Computed values

## C<sub>4</sub>H<sub>7</sub>NO<sub>6</sub>P<sub>2</sub>S<sub>2</sub> (P-1)
r²SCAN+rVV10 results
mean atoms-in-molecules (AIM) charge on C: -0.22 e
mean atoms-in-molecules (AIM) charge on H: 0.44 e
mean atoms-in-molecules (AIM) charge on P: 3.68 e
mean atoms-in-molecules (AIM) charge on O: -1.50 e
mean atoms-in-molecules (AIM) charge on N: -1.35 e
mean atoms-in-molecules (AIM) charge on S: 0.39 e

## ZnSnBiSb (R3m)
r²SCAN+rVV10 results
mean atoms-in-molecules (AIM) charge on Zn: 0.25 e
mean atoms-in-molecules (AIM) charge on Sn: 0.32 e
mean atoms-in-molecules (AIM) charge on Bi: -0.26 e
mean atoms-in-molecules (AIM) charge on Sb: -0.32 e

## G-phase Sc<sub>6</sub>Ni<sub>16</sub>Si<sub>7</sub>
r2SCAN results
mean atoms-in-molecules (AIM) charge on Sc: 1.54 e
mean atoms-in-molecules (AIM) charge on Ni: -0.59 e
mean atoms-in-molecules (AIM) charge on Si: 0.01 e

## ScHfPdCu (F-43m)
r2SCAN results
mean atoms-in-molecules (AIM) charge on Sc: 1.57 e
mean atoms-in-molecules (AIM) charge on Hf: 1.48 e
mean atoms-in-molecules (AIM) charge on Pd: -1.88 e
mean atoms-in-molecules (AIM) charge on Cu: -1.17 e